First-principles data

## Nb4 O12 V1 [P1]
r2SCAN+U and HSE06 results
remark: signs depend on the cell's orientation
piezoelectric modulus d$_{11}$: 0.8 pC/N
piezoelectric modulus d$_{12}$: 0.7 pC/N
piezoelectric modulus d$_{13}$: 4.2 pC/N
piezoelectric modulus d$_{14}$: -6.3 pC/N
piezoelectric modulus d$_{15}$: -0.7 pC/N
piezoelectric modulus d$_{16}$: -43.0 pC/N